Ba₂LaMnTe₅ (No. 36) by r2SCAN+rVV10 → modulus of rigidity 16.3 GPa, Young modulus 41.8 GPa, ν 0.29, density ρ 5.61 g/cm^3, incompressibility K 32.1 GPa, elastic anisotropy index Aᵁ 0.48
AlCrSe₃ (No. 11), freestanding sheet, 1 layer by r2SCAN+rVV10 → surface ionisation energy 5.97 eV
dipalladium trioxide (No. 65) by r2SCAN → average Pd Bader charge 1.25 e, average O Bader charge -0.84 e
Fe3Rh2Pt3 (Immm) by r2SCAN → mean Bader atomic volume of iron 10.0 Å³, mean Bader atomic volume of rhodium 14.5 Å³, mean Bader atomic volume of platinum 17.7 Å³
Be₃Se₄Zn (No. 156) by r2SCAN+rVV10 → bulk modulus B_0 76 GPa
AlBa₂PSi (010) surface (No. 11), 13.0 Å film by HSE06 → average nearest-neighbor distance ⟨d_NN⟩ 2.659 Å, slab thickness d between the centres of the outermost atoms 10.94 Å, shortest interatomic distance d_min 2.274 Å
CCl₅Pr₃ (No. 15) by r2SCAN+rVV10 → electric field gradient V_zz at C 0.63 ×10²¹ V/m², EFG asymmetry parameter η at the C site 0.12
ordered CuInTe₁.₅S₀.₅ (No. 5) by HSE06 with spin–orbit coupling → 600 K intrinsic carrier concentration 2.7e+15 per cm³, 900 K intrinsic carrier concentration 9.4e+16 per cm³
amorphous Hf2Si2O5N2, O vacancy, mean over sites by HSE06 (remark: this method missed its lab check in oxides; a learned potential made the glass) → vertical level position in the gap measured from E_V, charge change -1 to 0 2.79 eV, E_C − E_t, vertical transition -1 → 0 1.64 eV, vertical level position in the gap measured from E_V, charge change -2 to -1 2.86 eV, E_C − E_t, vertical transition -2 → -1 1.56 eV
Immm Rb₂PtS₂(001)/I4̄2m Cu₂CdGeTe₄(110) heterostructure by r2SCAN+rVV10 with HSE06 band edges → barrier height for holes going from Rb₂PtS₂ to Cu₂CdGeTe₄ 0.09 eV, barrier height for electrons going from Cu₂CdGeTe₄ to Rb₂PtS₂ 1.97 eV
barium tritelluride (No. 63) by r2SCAN → atomic volume 41.7 Å³/atom
Ga₈Ir₃Sr₃ (No. 71), Ir-193 Mossbauer data by r2SCAN → mean isomer shift δ with respect to metallic iridium -0.34 mm/s
CeGeS₄Tl (No. 2) by r2SCAN+rVV10 → μ_0M_s 0.065 T
AlBGa₄N₆ (No. 146), at 4 GPa by PBEsol → lowest optical-branch frequency at the BZ center (negative for an imaginary mode) 160.5 cm^-1
Ag₃Au₂Ir (No. 123) by PET-OMAD-S (machine-learned potential) → C44 46.11 GPa, Poisson's ratio from the Hill-averaged bulk and shear moduli 0.370, polycrystalline P-wave velocity 3.753 km s⁻¹, S-wave velocity of the polycrystalline material 1.704 km s⁻¹, Debye temperature Θ_D from the average sound velocity 225.9 K
AuClCs₃I₂K (No. 6) by r2SCAN → atomic volume 48.7 Å³/atom
Cd₂InLiSe₄ (No. 121) by PBEsol (remark: without LO-TO splitting) → ω_max(Γ) 337 cm^-1
Ba₂KNb₃O₁₀ (No. 123) by r2SCAN → formation energy relative to the convex hull 26 meV/atom, atomization energy per atom 6.32 eV per atom, density ρ 5.12 g/cm^3
Cu₃Zn₉Zr (No. 12) by r2SCAN → bulk modulus B_0 120 GPa
RhRuV (No. 156) by r2SCAN → reflectivity (450 nm) 69 %, reflectivity (550 nm) 69 %, reflectivity (633 nm) 65 %, reflectivity (650 nm) 65 %
Tl3BS4 (C2) by r2SCAN+rVV10 shifted to the HSE06 gap → computed blueshift of the absorption onset from the bandgap 0.30 eV, absorption threshold for vertical transitions at α = 10 μm⁻¹ 2.37 eV, linear absorption coefficient (direct transitions, 589 nm) 0.00 per μm, ideal solar cell efficiency for a 0.5 μm thick absorber with direct absorption only 14.1 %
KLaTe₂ (No. 166), La vacancy defect (VLa), in the growth that favours it most by r2SCAN+rVV10 with HSE06 band edges (remark: further charges may be stable) → E_form (E_F at midgap) 2.16 eV
CoInO₅Sr₂ (No. 36) by r2SCAN+U → single-crystal elastic constant C44 58.3 GPa, single-crystal elastic constant C55 47.2 GPa, single-crystal elastic constant C66 70.6 GPa
Lu₀.₅Bi₀.₅VO₄ (No. 88), random mixed crystal by r2SCAN → heat of formation -2.67 eV per atom
potassium hexachlorotungstate(V) (No. 15) by r2SCAN+U+rVV10 → m_h* along b 11 m₀, hole effective mass along a 12 m₀, effective mass of holes along c* 45 m₀
Be₃SeTe₄Zn₂ (No. 160), -2.25% uniaxial strain along [11-20] by r2SCAN → ΔE vs. the undeformed cell 3.584 meV/atom, uniaxial stress (tension positive) -2.179 GPa
Sc2ZnAl2 (P4/mbm), Ga substituting for Al, 1 in 16 by OFR2 (remark: doubtful: it includes the strain energy of another functional's geometry) → ΔE_sub -0.40 eV
Ag2CdSiSeTe3 (Cm), -3.6% biaxial strain in the (100) plane by HSE06 → computed energy band gap 1.17 eV
Ba₃MgTl (100) surface (No. 26) by r2SCAN+rVV10 → workfunction 2.27 eV
Cs4HfSe4 (I-42m) by r2SCAN+rVV10 → modulus of rigidity 5 GPa, Young modulus 14 GPa
AgAu₂Cu₂ (No. 15), +1.5% biaxial strain in the (001) plane by PBEsol → atomic volume 15.0 Å³/atom
Br₅ClNa₆ (No. 12) by r2SCAN+rVV10 → heat of formation -1.85 eV per atom